Within DFT-r2SCAN, Si(SeO₃)₂ (space group P2₁/c) (at 300 K) is found to have an a-axis phonon thermal conductivity κ_ph of 18 W/m-K, a b-direction phonon thermal conductivity k_ph of 8.7 W/m-K and a c-axis phonon thermal conductivity k_ph of 14 W/m-K. Within r2SCAN+rVV10, Ca₂SnTe₃ (space group Immm) (at 300 K) is found to have an a-axis phonon thermal conductivity κ_ph of 2.2 W/m-K, a b-direction phonon thermal conductivity k_ph of 3.8 W/m-K and a c-axis phonon thermal conductivity k_ph of 2.0 W/m-K. Within DFT-r2SCAN, KNaGdNbO₅ (space group P4/nmm) (at 300 K) is found to have a κ_L of 2.5 W/m-K, a κ_lat without phonon-isotope scattering of 2.5 W/m-K, a κ_L at 100 nm grain size of 2.0 W/m-K, a lattice heat diffusivity of 1.1 mm²/s, a volumetric specific heat at constant volume of 2.29 MJ/(m³ K) and a mode-heat-capacity-weighted average anharmonic linewidth as a percentage of frequency of 5.5. Cd₃ZnTe₄ (space group P4̄3m) (at 300 K) was studied in r2SCAN+rVV10, where its κ_L equals 4.3 W/m-K, its κ_lat without phonon-isotope scattering equals 4.3 W/m-K, its κ_L at 100 nm grain size equals 2.3 W/m-K, its lattice heat diffusivity equals 3.5 mm²/s, its volumetric specific heat at constant volume equals 1.23 MJ/(m³ K) and its mode-heat-capacity-weighted average anharmonic linewidth as a percentage of frequency equals 2.0.